r²SCAN predicts that zinc-blende BeSe [#216] has a refractive index (RI) of 2.36.

r2SCAN with independent particles and HSE06's gap predicts that zinc-blende GaAs [F-43m] (on the r2SCAN structure) (remark: at long wavelengths) has a refractive index (RI) of 3.26 and a birefringence Δn of 0.000. In the lab, GaAs (F-43m) shows a refractive index of 3.6 (at 1-2 THz).

revPBE+D3 gives BaZnF4 [Cmc21] (remark: of the electrons alone, at long wavelengths) a refractive index (RI) of 1.57 and a birefringence Δn of 0.0404. When it is measured, the refractive index is 1.4967 (at 589 nm, least principal value).

r2SCAN, of the electrons alone, at long wavelengths gives hexagonal InS [#186] a refractive index (RI) of 2.503 and a birefringence Δn of 0.094.

BLYP gives tetragonal Li2TiGeO5 [#129] (remark: of the electrons alone, at long wavelengths) a refractive index (RI) of 1.91 and a birefringence Δn of 0.118.

r2SCANh, of the electrons alone, at long wavelengths gives tetragonal Cs7Lu3Ga4HfO16 [#81] a refractive index (RI) of 1.721 and a birefringence Δn of 0.000.

HSE06, on the structure from r2SCAN+U, of the electrons alone, at long wavelengths gives rhombohedral Na9Li3Fe6(PO4)8 [#146] a refractive index (RI) of 1.580 and a birefringence Δn of 0.001.